Calculated properties

Cs3NaI4 (Pm-3m, no. 221) by PET-OMAD-S (machine-learned potential) (remark: doubtful: the cell and its end members may not have kept one structure) -> energy of mixing from NaI and CsI in the Fm-3m structure 61.64 meV/atom